Simulation summary

Crystal  Space group  Method  Remark  Result
Lu3Al2  P4/mbm  r2SCAN+rVV10  -  net magnetic moment 0.00 μB/formula unit
Mn<sub>4</sub>Ni<sub>15</sub>Ga  P4/mmm  DFT-r2SCAN  -  total spin moment 23.09 μB/formula unit
Pd<sub>3</sub>S<sub>2</sub>  R32  DFT-r2SCAN  -  net moment per formula unit 0.00 μB
Rh<sub>2</sub>CoGe  I4/mmm  PBEsol+SOC  -  net magnetic moment 2.10 μB per formula unit
iron monoboride  Cmcm  AM05  -  net moment 1.10 μB/formula unit
InLi$_{2}$MnSe$_{4}$  P2/m, no. 10  DFT-r2SCAN  another spin order may be lower  magnetic moment per formula unit 4.0 μB
pyrite-type iron diselenide  -  DFT (LDA)  -  magnetic moment 0.00 μB/formula unit
Y13Co2  P-1  DFT-r2SCAN  -  total spin moment per formula unit 0.00 μB